Simulation summary

DFT (r2SCAN) predicts that Ru2SiO6 (space group #4) has a largest atomic moment of 0.82 μB, a magnetisation of 0.00 T and a size of the spin polarisation at Fermi level of 0.00 %.
r2SCAN+rVV10 predicts that Sb4PTe7 (space group #164) has a colour CIELAB (L*) of 90, a colour CIELAB (a*) of -1, a colour CIELAB (b*) of -3 and a colour CIELAB (C*) of 3.
hybrid DFT (HSE06) gives a H interstitial defect (H_i) in Sr3BN3 (space group #123) a transition level below conduction band (+1/0) of 0.01 eV.
DFT-PBEsol gives Ru4NiPdAl4 (space group #38) (-1% uniaxial strain along [001]) a lowest optical phonon at the zone centre (negative if imaginary) of -50.92 cm⁻¹.
Stillinger-Weber (force field) predicts that Zn3HgS4 (space group P-43m) has a volume of 21.2 Å³/atom.
DFT (r2SCAN) gives a neutral In-site vacancy (VIn) in RuIn3 (space group #136) (site 4c at 0 0.5 0, In-rich) a unrelaxed formation energy of 2.73 eV.
DFT (r2SCAN) predicts that the (011) surface of Au8GeS6 (space group Pna21) (remark: may be polar) has a surface energy of 0.34 J/m2.
DFT (r2SCAN) gives Y2AlSi2 (space group Immm) a mean energy of a set of vacancies of 2.03 eV.
r2SCAN+rVV10 gives Sc3InSe6 (space group #21) a net moment of 0.00 μB/atom.
DFT (r2SCAN) gives Hf3PtCu2Zn3(10-10) surface (space group #189) (11.8 Å film) a density of states within about 0.2 eV of the Fermi level of 0.797 states/eV per atom.
DFT (r2SCAN) gives hcp Hf a compliances at 0 K (S11 + S12) of 4.51 1/TPa, a compliances at 0 K (S13) of -1.43 1/TPa and a compliances at 0 K (S33) of 5.83 1/TPa.
r2SCAN+rVV10 gives C6H15Cl3N3Sc (space group #11) an elastic constant (C11) of 18.5 GPa, an elastic constant (C12) of 1.9 GPa, an elastic constant (C13) of 7.3 GPa, an elastic constant (C22) of 25.2 GPa, an elastic constant (C23) of 7.6 GPa and an elastic constant (C33) of 16.6 GPa.
r2SCAN+U shifted to the HSE06 gap gives LiMgCrF6 (space group #163) a refractive index at 589 nm (across c) of 1.50 and a refractive index at 589 nm (along c) of 1.48.
r2SCAN with HSE06 band edges gives a Te interstitial (Te_i) in CaTe2O5 (space group #14) a zero phonon line (hole capture at charge +1) of 2.55 eV, a relaxation energy (hole capture at charge +1) of 1.00 eV, a mean phonon energy (hole capture at charge +1) of 39 meV, an emission peak if radiative (hole capture at charge +1) of 1.55 eV and an emission width at 300 K (hole capture at charge +1) of 0.58 eV.
DFT (r2SCAN) predicts that In3Se2 (space group #166) has an electron phonon coupling lambda of 0.48, a three lowest branches share of lambda of 22 %, a superconducting temperature of 0.56 K, a superconducting temperature anisotropic of 0.62 K, a superconducting temperature by McMillan's formula of 0.66 K and a superconducting temperature by Allen and Dynes formula of 0.67 K.
hybrid DFT (HSE06) gives Cs3BaGe2Br9 (space group P-3m1) a computed least direct gap of 2.86 eV and a computed band gap with spin-orbit coupling of 2.77 eV.
DFT (r2SCAN) predicts that In3GeO6 (space group #36) has a shear modulus of 45.6 GPa, a Young's modulus of 124 GPa, a Poisson ratio of 0.36, a density of 6.58 g/cm³, a hydrostatic bulk modulus of 143 GPa and a universal anisotropy index of 0.41.
r2SCAN+U predicts that garnet-type Co3Al2Si3O12 has an electron density of states mass of 32 m_e, an effective density of conduction states at 300 K of 4.5e+21 per cm³, a distance to the next conduction band of its spin of 0.00 eV, a hole mass of 2.1 m_e, a hole density of states mass of 2.0 m_e and an effective density of valence states at 300 K of 7.1e+19 per cm³.
DFT (LDA) predicts that TiAgAl3 (space group P3m1) has a density of states within about 0.2 eV of the Fermi level of 0.628 states/eV per atom.
DFT-PBEsol predicts that TaNbSn (space group #107) has a density of states within about 0.2 eV of the Fermi level of 0.477 states/eV per atom, a mean Fermi velocity of 4.643 10⁵ m/s, a shear modulus (Hill average) of 88.42 GPa, a Young's modulus (Hill average) of 226.5 GPa, an elastic constant C11 of 256.9 GPa and an elastic constant C12 of 139.2 GPa.
DFT (r2SCAN) predicts that TlCoHfS3 (space group P21/m) has a field gradient Vzz (Hf) of -4.76 ×10²¹ V/m², a field gradient's asymmetry (Hf) of 0.66, a quadrupole coupling size (Hf) of 388 MHz and a highest NQR line (Hf) of 79.4 MHz.
DFT (r2SCAN) predicts that MgAs2O6 (space group #162) (-2.4% uniaxial strain along [11-20]) (remark: without LO-TO splitting) has a top optical phonon of 768 cm-1.
HSE06 (on a learned potential's structures, which DFT didn't relax again where its forces were small, with any size correction from that potential's own relaxations, and in HSE06's lattice) gives GaCrO3 (space group R3c) (ion: O, by: vacancy, directions: 1) (remark: here with no correction for the supercell's size) a migration barrier for O by vacancies along the easiest path, by HSE06 of 1.28 eV.
hybrid DFT (HSE06) gives Ca3ZnGe5O14 (space group P321) an electronic permittivity of 3.21, a refractive index of 1.79, a birefringence of 0.003, a reflectance below the gap of 0.080 and an electronic polarisability of 28.6 Å³ per formula unit.
DFT (r2SCAN) predicts that Sr2CuZn (space group R3m) has a resistivity from phonons at 300 K (in the basal plane) of 15.96 μΩ cm, a resistivity from phonons at 300 K (along c) of 15.38 μΩ cm, an electron-phonon coupling constant λ of 0.264 and an electrons' mean free path at 300 K of 11.05 nm.
HSE06 with r2SCAN's spin-orbit shift predicts that a vertical MoSeTe/WSe2 heterostructure of monolayers has a computed lower sheet's gap of 1.720 eV and a computed upper sheet's gap of 1.592 eV.
DFT (r2SCAN) predicts that ScZrCS (space group #164) has a colour CIELAB (L*) of 65, a colour CIELAB (a*) of 2, a colour CIELAB (b*) of -2 and a colour CIELAB (C*) of 3.
MACE-MPA-0 (machine-learned potential) gives LaMnSbO6 (space group #149) a volume of 13.5 Å³/atom.
DFT (r2SCAN) predicts that MgZr2Rh (space group #99) has a plasma frequency of 3.59 eV, a rms Fermi velocity of 4.99 ×10⁵ m/s, a resistivity times mean free path of 19.8 ×10⁻¹⁶ Ω m², a lowest plasma frequency of 3.32 eV, a highest plasma frequency of 3.71 eV and a resistivity times mean free path along best axis of 18.2 ×10⁻¹⁶ Ω m².
r2SCAN+rVV10 predicts that C12H14Cl2N2OSZn (space group #2) has a field gradient Vzz (Zn) of 4.73 ×10²¹ V/m², a field gradient's asymmetry (Zn) of 0.66, a quadrupole coupling size (Zn) of 13.9 MHz, a highest NQR line (Zn) of 3.90 MHz, a field gradient Vzz (O) of 16.9 ×10²¹ V/m² and a field gradient's asymmetry (O) of 0.09.
r2SCAN with HSE06 band edges predicts that a Ga-site vacancy (VGa) in Ag2Ga2TeS3 (space group #5) (in the growth that favours it most) has a formation energy with Fermi level at valence band top (charge +1) of 1.92 eV, a formation energy with Fermi level at valence band top (charge 0) of 2.51 eV, a formation energy with Fermi level at valence band top (charge -1) of 3.24 eV, a formation energy with Fermi level at valence band top (charge -2) of 4.39 eV and a formation energy with Fermi level at valence band top (charge -3) of 5.97 eV.
DFT (r2SCAN) predicts that Mn3Fe (space group #71) has a volume of 12.6 Å³/atom.